Fe₇Ni (space group Pmmm) (biaxially strained by +2% in the (100) plane, cell otherwise fixed) was studied in DFT-PBEsol (remark: doubtful), where its energy difference ΔE with respect to the unstrained lattice equals 9.047 meV/atom.

Within PET-MAD-S 1.6 (machine-learned potential), Pd₅Cu₄ (space group I4/mmm) ((100)-plane biaxial strain: -2%) is found to have an energy difference ΔE with respect to the unstrained lattice of 7.445 meV/atom and an average in-plane stress (σxx + σyy)/2 (tensile > 0) of -4.421 GPa.

D022 NbAl₃ (space group I4/mmm) (under +0.75% shear between [100] and [001]) was studied in SevenNet-0 (machine-learned potential), where its energy difference ΔE with respect to the unstrained lattice equals 0.070 meV/atom and its τ_shear equals 0.184 GPa.

Within SOGGA, Ca2AuBi (space group Fm-3m) (-2.25% biaxial strain in the (001) plane) is found to have an energy difference ΔE with respect to the unstrained lattice of 8.976 meV/atom and an average in-plane stress (σxx + σyy)/2 (tensile > 0) of -2.412 GPa.